{"formula": "Al2S3", "sg": "P31c, no. 159", "xc": "vdW-DF3-opt2", "interlayer sliding barrier [meV/Å^2]": 0.44, "sliding energy barrier (higher value if there are two interlayer gaps) [meV/Å^2]": 0.44}
{"formula": "BiSe2", "sg": "C2/m, no. 12", "xc": "r²SCAN+D4", "interlayer sliding barrier [meV/Å^2]": 2.42, "sliding energy barrier (higher value if there are two interlayer gaps) [meV/Å^2]": 2.42}
{"formula": "CrOBr", "sg": "Pmmn, no. 59", "xc": "r²SCAN+rVV10", "interlayer sliding barrier [meV/Å^2]": 4.14, "sliding energy barrier (higher value if there are two interlayer gaps) [meV/Å^2]": 4.14}
{"formula": "CuCrAs2S6", "sg": "C2/c, no. 15", "xc": "r²SCAN+rVV10", "interlayer sliding barrier [meV/Å^2]": 2.10, "sliding energy barrier (higher value if there are two interlayer gaps) [meV/Å^2]": 2.10}
{"formula": "FeHfI6", "sg": "P-31c, no. 163", "xc": "r²SCAN+rVV10", "interlayer sliding barrier [meV/Å^2]": 1.40}